First-principles data

Task: estimate the r2SCAN+rVV10 result for AgI₂Tl (#140).
Answer: E_form -0.51 eV/atom